DFT results

Crystal  Theory  Remark  Result
cubic MgAl2O4(111)/rhombohedral ZrCl2(0001) interface  r²SCAN+rVV10 with HSE06 band edges  -  ΔE_v (MgAl2O4 relative to ZrCl2) -0.90 eV; ΔE_c (MgAl2O4 relative to ZrCl2) 5.00 eV
I-42d CuAlSe2(110) on I-42d ZnGeAs2(110)  r²SCAN+rVV10 with HSE06 band edges  not checked against measurements  ΔE_v (CuAlSe2 relative to ZnGeAs2) -0.83 eV; ΔE_c (CuAlSe2 relative to ZnGeAs2) 0.46 eV
rhombohedral ZnTiO3(0001)/rhombohedral Bi2Te3(0001) interface  r²SCAN+rVV10 with HSE06 band edges  -  ΔE_v (ZnTiO3 relative to Bi2Te3) -1.40 eV; ΔE_c (ZnTiO3 relative to Bi2Te3) 3.10 eV
cubic GeTe(100)/cubic SrO(100) interface  r²SCAN+rVV10 with HSE06 band edges  -  ΔE_v (GeTe relative to SrO) 2.61 eV; ΔE_c (GeTe relative to SrO) -1.88 eV